InTa7O19 (P-6c2) by HSE06 -> unit cell volume 661.0 Å³, number of formula units Z 2, volume per atom 12.24 Å³